At the DFT-r2SCAN level, GaNaFr2ClF5 (No. 107) shows a unit cell volume of 400.2 Å³ and a number of formula units Z of 2.

At the DFT-r2SCAN level, ZnCu2O4 (No. 2) shows a unit cell volume of 285.0 Å³, a number of formula units Z of 4 and a volume per atom of 10.18 Å³.

At the DFT-PBE level, HgZn5S4Se2 (Cm) shows a unit cell volume of 534.1 Å³ and a number of formula units Z of 2.

At the MACE-MPA-0+D3(BJ) (machine-learned potential) level, Sb4OSe4Te (Cm) shows a volume of the conventional unit cell (20 atoms) of 519.9 Å³.

At the DFT-r2SCAN level, Bi3Y4La4Sb (No. 107) shows a volume of the unit cell of 778.4 Å³, a number of formula units Z of 2 and a volume per atom of 32.43 Å³.

According to r2SCAN+rVV10, Pb3S (No. 193) has a conventional cell volume (Z = 2) of 228.2 Å³.

According to DFT-PBEsol, KGeO2H (Cmcm) has a unit-cell volume (20 atoms) of 334.2 Å³ and a volume per atom of 16.71 Å³.

At the DFT-PBEsol level, BiInRb2Br5Cl (No. 1) shows a volume of the conventional unit cell of 379.6 Å³ and a number of formula units Z of 1.

According to DFT-r2SCAN, W2ZnO5 (No. 1) has a unit cell volume (32 atoms) of 355.2 Å³.

According to DFT-PBE, PtIrHf (No. 194) has a unit-cell volume (Z = 2) of 101.5 Å³.

At the DFT-HSE06 level, LiO (No. 64) shows a unit cell volume of 139.0 Å³ and a number of atoms in the cell of 16.

According to DFT-r2SCAN, GaLaTe2 (No. 26) has a unit-cell volume (Z = 2) of 238.5 Å³.

According to r2SCAN+rVV10, AuLa5Te4 (No. 87) has a unit cell volume of 661.0 Å³, a number of formula units Z of 2 and a volume per atom of 33.05 Å³.

According to DFT-r2SCAN, Pt4Zr3Ti (No. 47) has a unit cell volume of 144.7 Å³ and a number of atoms in the cell of 8.

At the DFT-PBEsol level, CsLi2SbBr6 (R-3) shows a volume of the conventional unit cell (hexagonal axes) of 1052 Å³ and a number of formula units Z of 3.

According to DFT-r2SCAN, Ir2Mg2Si (No. 127) has a conventional cell volume (Z = 2) of 162.3 Å³ and a volume per atom of 16.23 Å³.

According to optB86b-vdW, InNiAgPd (No. 156) has a volume of the conventional unit cell of 64.62 Å³ and a number of formula units Z of 1.

According to DFT-r2SCAN, BeAg11Mg4 (No. 38) has a cell volume V (32 atoms) of 542.7 Å³.

According to PET-OMat-S (machine-learned potential), Pt4UB (No. 191) has a unit cell volume (Z = 2) of 197.7 Å³.

At the r2SCAN+rVV10 level, Sr6N3I2Cl (P-3m1) shows a conventional cell volume (Z = 1) of 303.1 Å³ and a volume per atom of 25.26 Å³.

According to rev-vdW-DF2, AgLaRu2Ge2 (P4mm) has a cell volume V (Z = 1) of 116.3 Å³.

According to EAM (force field), B11 AgTi (No. 129) has a cell volume of 70.80 Å³ and a number of formula units Z of 2.

At the DFT-r2SCAN level, SnCaS2 (No. 65) (remark: doubtful: the cell's symmetry or starting geometry may have kept it from a lower structure) shows a unit-cell volume (Z = 2) of 191.2 Å³.

At the MACE-MPA-0 (machine-learned potential) level, Ga2MgSe2Te2 (No. 5) shows a volume of the conventional unit cell (Z = 2) of 418.8 Å³.

According to r2SCAN+U, Mn8O10Cl3 (No. 1) has a cell volume V of 567.4 Å³, a number of atoms in the cell of 42 and a volume per atom of 13.51 Å³.

At the DFT-r2SCAN level, Al9Cu4Pt2 (No. 164) shows a unit cell volume (15 atoms) of 227.0 Å³ and a volume per atom of 15.13 Å³.

According to DFT-r2SCAN, RhYBC (No. 129) has a unit cell volume (8 atoms) of 105.8 Å³ and a volume per atom of 13.23 Å³.

According to r2SCAN+rVV10, Pb4Bi2S7 (R-3m) has a conventional cell volume (hexagonal axes) of 1019 Å³ and a number of atoms in the cell of 39.

At the r2SCAN+rVV10 level, Bi2AuBa4As2 (No. 12) shows a unit-cell volume of 632.9 Å³, a number of formula units Z of 2 and a volume per atom of 35.16 Å³.

According to DFT-PBEsol, Cs3InF4 (R3m) has a unit cell volume (hexagonal axes, Z = 3) of 618.3 Å³ and a volume per atom of 25.76 Å³.

At the rVV10 level, Zr2SSe3 (P1) (remark: doubtful: it relaxed to a cell whose proportions differ from the given one's by over 8%) shows a volume of the unit cell (6 atoms) of 152.2 Å³ and a volume per atom of 25.36 Å³.

According to DFT-r2SCAN, W5SiB2 (I4/mcm) has a unit-cell volume (Z = 4) of 403.2 Å³.